Simulation summary

orthorhombic Co5Ag3 (Cmmm, orthorhombic) was studied in PET-OMat-S (machine-learned potential), where its incompressibility equals 140 GPa.
CoNi14Al (Amm2) was studied in r²SCAN, where its cobalt site moment equals 1.81 Bohr magnetons and its aluminum site moment equals -0.05 Bohr magnetons.